DFT-r2SCAN run on PbZr0.25Hf0.75O3 (Pbam), random alloy finished: formation energy from the elements = -2.75 eV atom⁻¹
DFT-r2SCAN run on cubic CsBC3BrF9 (P2_13) finished: size of the B NMR quadrupolar coupling CQ = 1.82 MHz, highest ν_NQR(B) = 0.911 MHz, main component Vzz of the EFG tensor at C = -5.51 ×10²¹ V/m², quadrupole asymmetry parameter for carbon = 0.01, main component Vzz of the EFG tensor at Br = 46.0 ×10²¹ V/m², quadrupole asymmetry parameter for bromine = 0.00
DFT-r2SCAN run on monoclinic Eu2GeS4 (P2_1/m) finished: hole eff. mass (b direction) = 44 m₀
r2SCAN+U run on cubic Sr2MnAmO6 (Fm-3m) finished: absolute local spin moment on Mn including SOC = 2.68 Bohr magnetons, absolute local spin moment on Am including SOC = 4.19 Bohr magnetons
DFT-HSE06 run on orthorhombic CaNiPuS3 (Cmcm) finished: calculated direct gap Eg^dir = 1.26 eV
DFT-r2SCAN run on hexagonal chromium dinitride (P6_3/mmc) finished: volumetric mass density = 5.69 g/cm^3, formation energy with respect to competing phases = 248 meV atom⁻¹
r2SCAN+rVV10 run on monoclinic Tl2AgPaS4 (P2/m) finished: Pa 5f electron count per atom (filled states) = 1.7, occupied Pa 5f band center relative to the valence band maximum = -1.80 eV, S 3p electron count per atom (filled states) = 4.5, occupied S 3p band center relative to the valence band maximum = -2.78 eV
r2SCAN+rVV10 run on trigonal HfVTi2S8 (P3m1) finished: magnetization M = 0.08 μB/atom
r2SCAN+rVV10 with HSE06 band edges run on film of rhombohedral RbErS2(0001) on trigonal magnesium iodide (0001) (remark: 4f levels left out) finished: valence-band edge of RbErS2 above that of MgI2 = 3.76 eV, conduction-band edge of RbErS2 above that of MgI2 = 2.79 eV
r2SCAN+rVV10 shifted to the HSE06 gap run on C12H7Cl4NO2S (P-1) finished: refractive index at 589 nm at 45° to the c axis = 1.70, refractive index at 589 nm for light polarized at 41° to a = 1.88, refractive index at 589 nm in a direction 45° from the b axis = 1.94
optB88-vdW run on monoclinic tantalum trichloride (C2/m) finished: formation energy from the elements = -1.43 eV atom⁻¹ [experiment: TaCl3 (phase not stated): formation enthalpy -130.5 kcal/mol (298 K)]
DFT-r2SCAN run on BaPt2Al5 (Immm) finished: N_5d(EF) of Ba in states/(eV·Ba atom) = 0.29, N_5d(EF) of Pt in states/(eV·Pt atom) = 0.15, N_3p(EF) of Al in states/(eV·Al atom) = 0.24